DFT results

When orthorhombic Cs2Te2 (space group Pbam) is calculated with r²SCAN+SOC (remark: The undoped crystal's own electrons and holes change the coefficient by 10 μV/K or more up to 10¹⁸ per cm³ at 900 K, and the second set's often at heavier doping and lower temperature too. Those values hang on the gap, and on giving electrons and holes the same relaxation time. r2SCAN usually makes a gap too narrow. HSE06 gives these bands a gap of 1.74 eV), the intrinsic carrier conc. (T = 600 K) is 1e+15 per cm³ and the intrinsic carrier conc. (T = 900 K) is 1.4e+17 per cm³.